Calculated properties

La2NiTiO6 in Fm-3m by MACE-MPA-0 (machine-learned potential) (remark: not the ground state) → cell volume 488.1 Å³, number of formula units Z 4
MnWCl₇ in C2/m, #12 by r²SCAN+rVV10 → cell volume (36 atoms) 883.1 Å³
RbMnBi in P4/nmm, #129 by rMS-RPBEl (remark: not the ground state) → cell volume 222.6 Å³, number of atoms in the cell 6
AgIrO₂ in R3̄m, #166 by HSE06 → cell volume (hexagonal axes) 158.6 Å³, number of formula units Z 3
Na₂SrBr₄ in Imma, #74 by r²SCAN+rVV10 → cell volume 933.2 Å³, number of formula units Z 4, volume per atom 33.33 Å³
yttrium platinum antimonide in F4̄3m, #216 by r2SCAN → cell volume (12 atoms) 285.6 Å³
Ga₂AlIn₂N₅ in R3m, #160 by PET-OMat-S (machine-learned potential) → cell volume (hexagonal axes) 396.3 Å³, number of atoms in the cell 30
CoNiTe₂ in P3̄m1, #164 by CHGNet 0.3.0 (machine-learned potential) → cell volume (Z = 1) 72.33 Å³
ZnGaAlSiN₄ in I4̄, #82 by HSE06 → cell volume 168.8 Å³, number of atoms in the cell 16
Sr2KTl3O4 in Cm by HSE06+D3(BJ) → cell volume 396.4 Å³, number of atoms in the cell 20
Ru3Al in Immm by PET-OMat-S (machine-learned potential) → cell volume 110.0 Å³, number of formula units Z 2
Li₂BaSnS₄ in I4̄2m, #121 by vdW-DF-cx → cell volume (Z = 2) 372.8 Å³
Bi2O2BrCl in P4mm by r²SCAN+rVV10 → cell volume 118.3 Å³, number of atoms in the cell 6, volume per atom 19.71 Å³
YCu₂As₂ in I4/mmm, #139 by r2SCAN → cell volume 174.6 Å³, number of formula units Z 2, volume per atom 17.46 Å³
CaYPd₂In₄ in Amm2, #38 by r2SCAN → cell volume (Z = 2) 357.8 Å³
BaHfAs2 in P63/mmc by PET-OMat-S (machine-learned potential) → cell volume (Z = 2) 214.5 Å³
Tl₃La₂ScS₆ in C2/m, #12 by r²SCAN+rVV10 → cell volume (24 atoms) 643.0 Å³, volume per atom 26.79 Å³
post-perovskite calcium iridate by AM05 → cell volume (Z = 4) 223.0 Å³
BaMgTe₂ in Cmcm, #63 by LDA → cell volume (16 atoms) 558.3 Å³
C₆H₄CoN₄O₂ in P2₁2₁2₁, #19 by r²SCAN+rVV10 → cell volume (68 atoms) 728.3 Å³, volume per atom 10.71 Å³
In2SeS in R3m by PBE+D3(BJ) → cell volume (hexagonal axes, 12 atoms) 333.1 Å³, volume per atom 27.76 Å³
Sr₂Mg₅Ga₃ in Amm2, #38 by PBEsol → cell volume (Z = 2) 498.1 Å³
Ti₂Pd₂GeSi in R3m, #160 by PET-OMat-S (machine-learned potential) → cell volume (hexagonal axes, 36 atoms) 621.1 Å³
HfCuP in P-6m2 by r2SCAN → cell volume (3 atoms) 43.97 Å³, volume per atom 14.66 Å³
Na₅Al₃F₁₄ in P4/mnc, #128 by MACE-MPA-0 (a learned potential that was trained on PBE), at its own relaxed structure and not DFT's → cell volume 539.9 Å³, number of atoms in the cell 44, volume per atom 12.27 Å³
RhIr₃GaGe₃ in Pm, #6 by PBEsol → cell volume 123.1 Å³, number of formula units Z 1
Si₂CSn in Pmm2, #25 by PBEsol → cell volume (4 atoms) 68.92 Å³
RhCo in R3̄m, #166 by PBEsol → cell volume (hexagonal axes, 6 atoms) 73.28 Å³
AlIn in P4/mmm, #123 by r2SCAN → cell volume 42.57 Å³, number of formula units Z 1
rubidium nickel tribromide in P6₃/mmc, #194 by r2SCAN (remark: not the ground state) → cell volume (10 atoms) 293.6 Å³
WAlN₂ in P3m1, #156 by SevenNet-l3i5 (machine-learned potential) → cell volume 45.53 Å³, number of atoms in the cell 4
TiSi2C3 in Pmm2 by r2SCAN → cell volume (12 atoms) 135.1 Å³